Computed values

compound & symmetry & functional & result \\
\hline
NiAl3 & Pnma & DFT-r2SCAN & elastic compliance constant s$_{11}$ at T = 0 K 6.03 1/TPa; elastic compliance constant s$_{22}$ at T = 0 K 5.37 1/TPa; elastic compliance constant s$_{33}$ at T = 0 K 6.23 1/TPa; elastic compliance constant s$_{12}$ at T = 0 K -1.44 1/TPa; elastic compliance constant s$_{13}$ at T = 0 K -1.97 1/TPa; elastic compliance constant s$_{23}$ at T = 0 K -1.30 1/TPa \\
CuAu-ordered Ga$_{0.5}$Al$_{0.5}$N & No. 115 & DFT-r2SCAN & combined compliance S11 + S12 (0 K) 3.53 1/TPa; elastic compliance constant s$_{13}$ at T = 0 K -1.88 1/TPa; elastic compliance constant s$_{33}$ at T = 0 K 5.48 1/TPa \\
Td-WTe$_{2}$ & - & r2SCAN+rVV10 & elastic compliance constant s$_{11}$ at T = 0 K 9.43 1/TPa; elastic compliance constant s$_{22}$ at T = 0 K 6.42 1/TPa; elastic compliance constant s$_{33}$ at T = 0 K 36.2 1/TPa; elastic compliance constant s$_{12}$ at T = 0 K -1.86 1/TPa; elastic compliance constant s$_{13}$ at T = 0 K -5.34 1/TPa; elastic compliance constant s$_{23}$ at T = 0 K -1.77 1/TPa \\
orthorhombic BaCu$_{2}$S$_{2}$ & No. 62 & DFT-r2SCAN & elastic compliance constant s$_{11}$ at T = 0 K 16.2 1/TPa; elastic compliance constant s$_{22}$ at T = 0 K 10.5 1/TPa; elastic compliance constant s$_{33}$ at T = 0 K 10.3 1/TPa; elastic compliance constant s$_{12}$ at T = 0 K -5.13 1/TPa; elastic compliance constant s$_{13}$ at T = 0 K -5.23 1/TPa; elastic compliance constant s$_{23}$ at T = 0 K -1.11 1/TPa \\
YB4 & P4/mbm & DFT-r2SCAN & combined compliance S11 + S12 (0 K) 1.92 1/TPa; elastic compliance constant s$_{13}$ at T = 0 K -0.12 1/TPa; elastic compliance constant s$_{33}$ at T = 0 K 2.27 1/TPa \\